{"formula": "CsCo2P2", "sg": "I4/mmm", "case": "(100) slab, film thickness 12.7 Å", "xc": "PBEsol+DMFT", "γ [mJ/(mol K²)]": 16.095}